rhombohedral UY₃Na₄Se₈ [R-3m] was studied in r2SCAN+rVV10, where its formation enthalpy equals -1.88 eV per atom. tetragonal Mn₂Ge [P4/nmm] was studied in r2SCAN meta-GGA, where its magnetic moment per atom equals 0.00 μB/atom. monoclinic BaNaBS₃ [C2/m] was studied in r2SCAN meta-GGA, where its energy above the convex hull equals 0.0 meV atom⁻¹, its E_coh per atom equals 4.51 eV per atom and its mass per unit volume equals 3.20 g cm⁻³. Within r2SCAN+rVV10, orthorhombic ordered Ba₀.₈Sr₀.₂S [Immm] is found to have a bandgap pressure coefficient αP of -34.0 meV/GPa, a computed band gap volume deformation potential of 1.62 eV, a computed slope of the minimum direct gap vs. ln(V/V0) of 1.77 eV and a bulk modulus under hydrostatic loading of 47.7 GPa. Within r2SCAN meta-GGA, rhombohedral ordered GaP₀.₆Sb₀.₄ [R3m] (under uniaxial strain of +1.6% in the [11-20] direction) (remark: without LO-TO splitting) is found to have a highest phonon wavenumber at q = 0 (without LO–TO splitting) of 363 1/cm. monoclinic FeLaMg [C2/m] (P = 2 GPa) was studied in DFT (PBEsol), where its atomic volume equals 22.1 A^3/atom. orthorhombic Ag₃Mo₄ [Fmmm] was studied in BEEF-vdW, where its DOS near EF (about ±0.2 eV) equals 0.777 states/eV per atom. Within DFT (PBEsol), a tetragonal MgBaAsH(100) slab [P4/nmm] (11.0 Å thick film) is found to have a surface ionisation energy of 3.71 eV. Within r2SCAN meta-GGA, orthorhombic Pt₂Pd₅Mg [Pbam] is found to have an atomic volume of 15.1 A^3/atom. Within HSE06+SOC, hole-type charge carriers in cubic Hg₄Pt [Im-3m] is found to have a Seebeck coefficient at 300 K and a carrier concentration of 1e+18 cm⁻³ of 18 μV/K, a Seebeck coefficient at 300 K and a carrier concentration of 1e+19 cm⁻³ of 18 μV/K, a Seebeck coefficient at 300 K and a carrier concentration of 1e+20 cm⁻³ of 18 μV/K and a Seebeck coefficient at 300 K and a carrier concentration of 1e+21 cm⁻³ of 13 μV/K. Within r2SCAN meta-GGA, orthorhombic Ga₅Sr₆ [Immm] (remark: metallic, and in good metals electrons carry most of the heat) is found to have a K/G of 1.57, a P-wave velocity VP of 3.51 km/s, a shear wave velocity of 2.06 km/s, a Debye sound velocity vD of 2.28 km/s, a TD of 214 K and a minimum lattice contribution to the thermal conductivity of 0.42 W m-1 K-1. Within r2SCAN meta-GGA, ScInZnSe3 [Cmcm] is found to have an average high-frequency dielectric constant of 8.813 and a directionally averaged long-wavelength refractive index of 2.969. B substituting for C (next to 2 Ta and 4 Ti) in Ti5Ta3C4 [Cm] (1 in 8) was studied in r2SCAN+SOC, where its DOS near EF (about ±0.4 eV) equals 0.565 states/eV per atom. trigonal V₄CAs₂N [P-3m1] was studied in r2SCAN meta-GGA, where its intensity reflection coefficient at 450 nm equals 47 %, its intensity reflection coefficient at 550 nm equals 54 %, its intensity reflection coefficient at 633 nm equals 56 % and its intensity reflection coefficient at 650 nm equals 56 %. Within r2SCAN meta-GGA, Ba4GaSn3 [Pmm2] is found to have a Sn 5s orbital occupancy per atom of 1.6, a centroid of the occupied Sn 5s PDOS (EF = 0) of -7.00 eV, a Sn 5p orbital occupancy per atom of 3.6 and a centroid of the occupied Sn 5p PDOS (EF = 0) of -1.71 eV. monoclinic TaTiC [C2/m] was studied in r2SCAN meta-GGA, where its bare intraband plasma frequency ħω_p equals 4.17 eV, its smallest eigenvalue of the unscreened plasma frequency tensor equals 3.36 eV, its lowest-energy plasmon equals 21.56 eV, its fraction of incident sunlight absorbed by an opaque specimen equals 51 %, its visible light transmission (VLT) through a 10 nm film equals 27 % and its width of the photon-energy range with hyperbolic dispersion equals 0.00 eV. Within r2SCAN meta-GGA, monoclinic Ba₂AsF₇ [C2/c] is found to have a principal component of the electric field gradient at the barium site of 13.5 ×10²¹ V/m², a barium electric field gradient (EFG) asymmetry parameter of 0.84, a Ba quadrupolar coupling magnitude of 77.0 MHz, a highest NQR transition frequency for Ba of 42.8 MHz, a principal component of the electric field gradient at the arsenic site of -17.1 ×10²¹ V/m² and an arsenic electric field gradient (EFG) asymmetry parameter of 0.15. Within r2SCAN meta-GGA, HfCuSn [P-62m] is found to have an atomic volume of 18.4 A^3/atom. rhombohedral Fe₂BiYO₆ [R3] was studied in r2SCAN+U, where its K/G equals 2.11, its P-wave velocity VP equals 5.77 km/s, its shear wave velocity equals 3.11 km/s, its Debye sound velocity vD equals 3.47 km/s, its TD equals 451 K and its minimum lattice contribution to the thermal conductivity equals 1.3 W m-1 K-1. orthorhombic GaY₃C₃ [Pmma] was studied in r2SCAN meta-GGA, where its elastic modulus c11 equals 138 GPa, its elastic modulus c12 equals 48.2 GPa, its elastic modulus c13 equals 52.0 GPa, its elastic modulus c22 equals 168 GPa, its elastic modulus c23 equals 44.2 GPa and its elastic modulus c33 equals 208 GPa. Sr3Rh4Sb4 [I-43m] was studied in r2SCAN meta-GGA, where its computed electronic band gap equals 0.00 eV. Within r2SCAN meta-GGA, monoclinic AlAu₈Ag₂ [C2/m] is found to have a DOS(EF) of 0.27 per eV per atom. In0.625Al0.375P/In0.4375Al0.4375Ga0.125As0.5P0.5 on InP(110) was studied in HSE06+SOC, where its conduction band discontinuity ΔEc (positive if higher in the second layer) equals -0.0846 eV, its valence band discontinuity ΔEv (positive if higher in the first layer) equals -0.193 eV, its computed bandgap of the first layer equals 1.77 eV and its computed bandgap of the second layer equals 1.49 eV. Within r2SCAN meta-GGA, monoclinic PdLiCs₂F₆ [C2/m] is found to have a volume magnetization μ0M of 0.066 T.